Task: estimate the WC result for InN.
Answer: unit cell volume (4 atoms) 61.78 Å³ and volume per atom 15.44 Å³

Task: estimate the MACE-MPA-0 (machine-learned potential) result for LuSc3O6 (R3).
Answer: cell volume (hexagonal axes, Z = 3) 370.3 Å³

Task: estimate the WC result for BC8 Si.
Answer: unit-cell volume (16 atoms) 293.7 Å³

Q: What does DFT-PBEsol give for In2AlGaSe6 (P1, no. 1)?
A: The unit cell volume is 265.0 Å³ and the number of formula units Z is 1.

Q: What does DFT-r2SCAN give for Cs2Na3(CN2)2(N3) (P1, no. 1)?
A: The unit cell volume (14 atoms) is 250.7 Å³.

Task: estimate the DFT-PBEsol result for BaSrTi2O6 (I4mm, no. 107).
Answer: unit cell volume (20 atoms) 246.1 Å³ and volume per atom 12.31 Å³

Task: estimate the r2SCAN+rVV10 result for BiCu2Se3 (C2/m, no. 12).
Answer: cell volume (24 atoms) 555.4 Å³

Task: estimate the PET-OMAD-S+D3(BJ) (machine-learned potential) result for KTaO3 (Pm-3m).
Answer: unit cell volume (Z = 1) 62.31 Å³

Task: estimate the DFT-r2SCAN result for YbI2 (Pnnm, no. 58).
Answer: unit-cell volume (Z = 2) 242.1 Å³ and volume per atom 40.34 Å³

Q: What does DFT-PBEsol give for cubic CsSrBr3 (Pm-3m, no. 221)?
A: The volume of the unit cell (5 atoms) is 205.7 Å³.

Q: What does SevenNet-0 (machine-learned potential) give for Mg2SiTe4 (I-42m, no. 121) (remark: doubtful: it relaxed to a cell whose proportions differ from the given one's by over 8%)?
A: The volume of the unit cell (14 atoms) is 478.2 Å³.

Task: estimate the PET-MAD-S 1.6 (machine-learned potential) result for B1 LaTe.
Answer: unit cell volume 268.4 Å³ and number of atoms in the cell 8

Task: estimate the r2SCAN+rVV10 result for CsLaSe2 (R-3m, no. 166).
Answer: volume of the unit cell (hexagonal axes, 12 atoms) 428.9 Å³

Task: estimate the DFT-HSE06 result for BaCu2Bi2 (P4/nmm, no. 129).
Answer: volume of the conventional unit cell (Z = 2) 258.4 Å³ and volume per atom 25.84 Å³

Q: What does MACE-MPA-0 (machine-learned potential) give for NiAgAl2 (P4/mmm, no. 123)?
A: The cell volume V (Z = 1) is 56.59 Å³ and the volume per atom is 14.15 Å³.

Q: What does DFT-r2SCAN give for HfZrCSe (P63mc, no. 186)?
A: The unit-cell volume is 129.4 Å³ and the number of atoms in the cell is 8.

Q: What does SevenNet-l3i5 (machine-learned potential) give for InAl3As4 (Pmm2)?
A: The volume of the unit cell is 200.5 Å³ and the number of formula units Z is 1.

Q: What does r2SCAN+rVV10 give for CsBeAlTe2Se (C2221, no. 20)?
A: The unit cell volume (Z = 4) is 770.4 Å³.

Task: estimate the DFT-HSE06 result for SrMgS2 (P4/mmm).
Answer: conventional cell volume 92.51 Å³ and number of formula units Z 1

Task: estimate the DFT-r2SCAN result for Pb3S2Te (C2/c, no. 15).
Answer: volume of the conventional unit cell (Z = 4) 705.6 Å³

Q: What does rVV10 give for Fe2(SeO3)3 (P63/m, no. 176)?
A: The cell volume V is 402.4 Å³ and the number of atoms in the cell is 28.

Q: What does PET-MAD-S 1.6+D3(BJ) (machine-learned potential) give for K4I3Cl (Pm-3m, no. 221)?
A: The cell volume V is 321.1 Å³ and the number of formula units Z is 1.

Q: What does SevenNet-l3i5 (machine-learned potential) give for K2MoO2S2 (C2/c)?
A: The unit-cell volume is 697.1 Å³ and the number of atoms in the cell is 28.

Q: What does DFT-PBE give for PbFCl-type SrFCl?
A: The unit cell volume is 122.7 Å³ and the number of formula units Z is 2.